Simulation summary

| Formula | Symmetry | Method | Result |
|---|---|---|---|
| YRh4Ge6 | I-42m | r2SCAN meta-GGA | interband imaginary permittivity ε″ at 3 eV 19; interband imaginary permittivity ε″ at 5 eV 11 |
| Pt₅La₂Si | Imm2, no. 44 | r2SCAN meta-GGA | interband imaginary permittivity ε″ at 3 eV 12; interband imaginary permittivity ε″ at 5 eV 8.4 |
| Sn₂Zn₂La | I4/mmm, no. 139 | r2SCAN meta-GGA | interband imaginary permittivity ε″ at 3 eV 17; interband imaginary permittivity ε″ at 5 eV 6.2 |
| Zr₅Sb₄ | P6₃/mcm, no. 193 | r2SCAN meta-GGA | interband imaginary permittivity ε″ at 0.5 eV 47; interband imaginary permittivity ε″ at 0.75 eV 54; interband imaginary permittivity ε″ at 1 eV 45; interband imaginary permittivity ε″ at 1.25 eV 34; interband imaginary permittivity ε″ at 1.5 eV 28; interband imaginary permittivity ε″ at 2 eV 14 |
| Ca2Sn2As3 | C2/m | r2SCAN+rVV10 | interband imaginary permittivity ε″ at 0.5 eV 1.9; interband imaginary permittivity ε″ at 0.75 eV 1.3; interband imaginary permittivity ε″ at 1 eV 1.9; interband imaginary permittivity ε″ at 1.25 eV 6.0; interband imaginary permittivity ε″ at 1.5 eV 11; interband imaginary permittivity ε″ at 2 eV 9.8 |
| Ta4AuC2P | P-6m2 | r2SCAN meta-GGA | interband imaginary permittivity ε″ at 3 eV 14; interband imaginary permittivity ε″ at 5 eV 11 |
| AgGa2Al5 | I4/mmm | r2SCAN meta-GGA | interband imaginary permittivity ε″ at 0.5 eV 392; interband imaginary permittivity ε″ at 0.75 eV 111; interband imaginary permittivity ε″ at 1 eV 65; interband imaginary permittivity ε″ at 1.25 eV 55; interband imaginary permittivity ε″ at 1.5 eV 52; interband imaginary permittivity ε″ at 2 eV 26 |
| SrMgPt2Al | I-4m2 | r2SCAN meta-GGA | interband imaginary permittivity ε″ at 3 eV 8.6; interband imaginary permittivity ε″ at 5 eV 3.8 |
| CuVSb | I4/mmm, no. 139 | r2SCAN meta-GGA | interband imaginary permittivity ε″ at 0.5 eV 32; interband imaginary permittivity ε″ at 0.75 eV 28; interband imaginary permittivity ε″ at 1 eV 23; interband imaginary permittivity ε″ at 1.25 eV 18; interband imaginary permittivity ε″ at 1.5 eV 18; interband imaginary permittivity ε″ at 2 eV 16 |
| RuBa₃O₇ | P4/mbm, no. 127 | r2SCAN meta-GGA | interband imaginary permittivity ε″ at 0.5 eV 12; interband imaginary permittivity ε″ at 0.75 eV 9.1; interband imaginary permittivity ε″ at 1 eV 7.5; interband imaginary permittivity ε″ at 1.25 eV 9.3; interband imaginary permittivity ε″ at 1.5 eV 12; interband imaginary permittivity ε″ at 2 eV 5.7 |
| Zn₂Au₂Sr₃P₄ | P-3m1, no. 164 | r2SCAN meta-GGA | interband imaginary permittivity ε″ at 3 eV 11; interband imaginary permittivity ε″ at 5 eV 8.2 |
| Ga₂Zn₃Ba₃ | Cmcm, no. 63 | r2SCAN meta-GGA | interband imaginary permittivity ε″ at 3 eV 12; interband imaginary permittivity ε″ at 5 eV 4.7 |